First-principles data

Task: estimate the DFT-PBEsol result for Cu5Ni3 (space group P4mm, No. 99).
Answer: unit cell volume 87.91 Å³ and number of atoms in the cell 8

Task: estimate the HSE06+D3 result for Pb2AsO3Cl (space group R3, No. 146).
Answer: unit cell volume (hexagonal axes) 417.9 Å³, number of atoms in the cell 21 and volume per atom 19.90 Å³

Q: What does optB88-vdW give for Na2SiO3 (space group Cmc21)?
A: The volume of the unit cell is 310.3 Å³ and the number of atoms in the cell is 24.

Task: estimate the vdW-DF3-opt2 result for Fe2YSi2 (space group I4/mmm, No. 139).
Answer: cell volume 146.8 Å³ and number of atoms in the cell 10

Task: estimate the DFT-r2SCAN result for Sc5In3 (space group Cmmm) (remark: doubtful: it relaxed to a cell whose proportions differ from the given one's by over 8%).
Answer: unit-cell volume (16 atoms) 369.8 Å³

Q: What does PET-OMAD-S (machine-learned potential) give for chalcopyrite ZnSiAs2 (space group I-42d)?
A: The cell volume (Z = 4) is 342.2 Å³.

Q: What does r2SCAN+rVV10 give for Ba3AlO3NH2 (space group Cmce)?
A: The unit-cell volume is 1234 Å³ and the number of atoms in the cell is 80.

Q: What does DFT-PBEsol give for Nb7Co6 (space group R-3m)?
A: The cell volume V (hexagonal axes, Z = 3) is 539.8 Å³ and the volume per atom is 13.84 Å³.

Task: estimate the DFT-PBEsol result for Nb2MoC (space group Cmcm, No. 63).
Answer: cell volume 218.9 Å³ and number of atoms in the cell 16

Q: What does DFT-PBEsol give for InHF2 (space group P4/mmm)?
A: The volume of the unit cell (Z = 1) is 65.42 Å³.

Task: estimate the PET-OMat-S (machine-learned potential) result for CeLi2As2 (space group P-3m1, No. 164).
Answer: volume of the unit cell 108.6 Å³ and number of formula units Z 1

Q: What does r2SCAN+rVV10 give for HgGa2S3Cl2 (space group Amm2)?
A: The unit cell volume is 374.1 Å³ and the number of formula units Z is 2.

Task: estimate the PET-OMat-S (machine-learned potential) result for Mg3ZnO4 (space group Pmm2).
Answer: cell volume V 92.00 Å³ and number of formula units Z 1

Task: estimate the r2SCAN+D3(BJ)-ATM result for Al5PAs3Sb (space group Imm2, No. 44).
Answer: cell volume 466.7 Å³ and number of atoms in the cell 20

Q: What does MACE-MPA-0+D3(BJ) (machine-learned potential) give for Al4TeSe2S (space group P31m, No. 157)?
A: The unit-cell volume is 607.5 Å³ and the number of atoms in the cell is 24.

Task: estimate the DFT-PBEsol result for Sr2Zr3O8 (space group C2/m).
Answer: volume of the unit cell 394.6 Å³ and number of formula units Z 2

Q: What does DFT-r2SCAN give for double perovskite Ba2NaIO6?
A: The unit cell volume is 580.8 Å³, the number of formula units Z is 4 and the volume per atom is 14.52 Å³.

Task: estimate the AM05 result for pyrochlore Sc2Si2O7.
Answer: unit cell volume (88 atoms) 802.1 Å³

Q: What does DFT-PBEsol give for CaRu2 (space group P63/mmc)?
A: The unit-cell volume is 205.3 Å³, the number of atoms in the cell is 12 and the volume per atom is 17.11 Å³.

Task: estimate the GAM result for Ga2MgSc3 (space group P4/mmm, No. 123).
Answer: cell volume V (6 atoms) 120.5 Å³ and volume per atom 20.08 Å³

Task: estimate the EAM (force field) result for Mo5Ti3 (space group P4/mmm, No. 123).
Answer: volume of the unit cell (Z = 1) 129.2 Å³

Q: What does DFT-HSE06 give for Cd2AgCu3Ge2S4Se4 (space group C2, No. 5)?
A: The volume of the conventional unit cell is 717.3 Å³ and the number of atoms in the cell is 32.

Task: estimate the DFT-PBEsol result for GdKPo2 (space group P6_3/mmc, No. 194).
Answer: unit-cell volume 299.6 Å³ and number of atoms in the cell 8

Q: What does DFT (LDA) give for Ga2InAlO4F4 (space group Amm2, No. 38)?
A: The unit cell volume is 280.8 Å³ and the number of formula units Z is 2.